Simulation summary

In3GaP4 (P-43m), P on Ga's site; r2SCAN with HSE06 band edges; 0–0 transition energy for hole capture starting from charge state +1 0.92 eV; Franck–Condon shift for hole capture at charge +1 0.22 eV; avg. phonon energy (h⁺ capture at q = +1) 33 meV; lower-bound Huang-Rhys factor for capture of a hole by the defect with charge +1 6.5; classical NMP hole-capture barrier (initial charge state +1) 0.57 eV; E_em (radiative h⁺ capture, initial charge +1) 0.70 eV